Simulation summary

formula	symmetry	method	plasma energy ħω_p along a [eV]	plasma frequency along the b axis [eV]	ω<sub>p</sub> (E ∥ c) [eV]
Y<sub>3</sub>Si<sub>5</sub>	Fdd2	r²SCAN	2.3	3.1	2.1